DFT results

Compound  Symmetry  System  Method  Surface energy γ [J/m^2]
Ga2Se3  R-3m  (0001) surface  r²SCAN+rVV10  0.2
L21 Ru$_{2}$FeSn (1 1 0)  -  -  r2SCAN  2.0
Co4CuGa5  P4/mmm  (110) surface, 8.0 Å film  PET-OMat-S (machine-learned potential)  1.2
AlPO$_{4}$ (1 0 1)  I4$_{1}$, no. 80  -  r2SCAN  0.2